{"formula": "AlRu2Sc", "sg": "Fm-3m, cubic", "xc": "r²SCAN", "cell volume [Å³]": 235.8, "number of formula units Z": 4, "volume per atom [Å³]": 14.74}
{"formula": "ordered Hg0.75Zn0.25Te", "sg": "Amm2, orthorhombic", "xc": "Stillinger-Weber (force field)", "cell volume (16 atoms) [Å³]": 516.6, "volume per atom [Å³]": 32.29}
{"formula": "Al4CuIr3", "sg": "P4/mmm, tetragonal", "xc": "r²SCAN", "cell volume (Z = 1) [Å³]": 106.3}
{"formula": "cubic BaO3Sn", "sg": "Pm-3m, cubic", "xc": "GGA-PBEsol", "cell volume (Z = 1) [Å³]": 70.70}